Formula & Symmetry & Method & Remark & Highest zone-center phonon frequency [cm⁻¹] \\
\hline
Sr$_2$AgPtO$_6$ & P2$_1$/c & r2SCAN & without LO-TO splitting & 577 \\
Mn$_4$GaC$_2$As & P$\bar{6}$m2 & MACE-MPA-0 (machine-learned potential) & without LO-TO splitting & 444 \\